Computed values

| Compound | Space group | experiment | Theory | Result |
|---|---|---|---|---|
| CoPS | P213 | CoPS (pyrite-type derivative, tetragonal): density 5.08 g/cm³ (298 K, X-ray density) | r2SCAN | energy above the convex hull 16 meV/atom; cohesion energy 4.28 eV/atom; mass density 5.13 g/cm^3 |
| CuRu2Mo3 | P4/mmm, no. 123 | - | PET-MAD-S 1.6 (machine-learned potential) | lowest zone-centre optic mode frequency (negative when imaginary) 86.96 cm⁻¹ |